Calculated properties

With DFT (r2SCAN), we obtain for rhombohedral LiDy2NbO6 [R3] a cell volume V (hexagonal axes, 30 atoms) of 381.9 Å³.
Calculations on LiYbS2 [R-3m] with hybrid DFT (HSE06) yield a cell volume V (hexagonal axes) of 232.2 Å³, a number of atoms in the cell of 12 and a volume per atom of 19.35 Å³.
Calculations on orthorhombic VOF3 [Cmcm] with r2SCAN+U+rVV10 yield a cell volume V (20 atoms) of 258.8 Å³ and a volume per atom of 12.94 Å³.
With vdW-DF3-opt1, we obtain for monoclinic Pb2Sn2SSe3 [C2/m] a cell volume V of 432.2 Å³ and a number of atoms in the cell of 16.
Calculations on tetragonal Ni12In3Sn [P4/mmm] with DFT (r2SCAN) yield a cell volume V of 202.0 Å³ and a number of atoms in the cell of 16.
With MACE-MPA-0 (machine-learned potential), we obtain for monoclinic MgCd2ZnS3O [Pm] a cell volume V (Z = 1) of 176.0 Å³.
With DFT (r2SCAN), we obtain for Hg4Cd3Se2Te5 [R3m] a cell volume V (hexagonal axes) of 1411 Å³ and a number of formula units Z of 3.
Calculations on rhombohedral YPd2Al [R-3m] with DFT-PBEsol yield a cell volume V (hexagonal axes) of 220.2 Å³ and a number of atoms in the cell of 12.